Simulation summary

Formula & Symmetry & Functional & Result \\
\hline
C12H18BrNO3 & P21 & HSE06 & calculated minimum direct band gap 4.65 eV; calculated electronic band gap E$_{g}$ with SOC included 4.41 eV \\
AlS & P6$_{3}$/mmc & HSE06 & calculated minimum direct band gap 3.15 eV \\